DFT results

Task: estimate the B3LYP-D3(BJ) energies with OrbMol vibrations in transition-state theory result for N-(trimethylsilyl)methylamine (180 °C).
Answer: log10 of the selectivity for oxide 10.0